Computed values

According to r2SCAN+rVV10, C16H12F6N2O2Pd (P-1) has a unit cell volume (78 atoms) of 793.3 Å³ and a volume per atom of 10.17 Å³.
According to DFT-PBEsol, ScInN2 (R-3m) has a volume of the conventional unit cell (hexagonal axes) of 143.9 Å³ and a number of formula units Z of 3.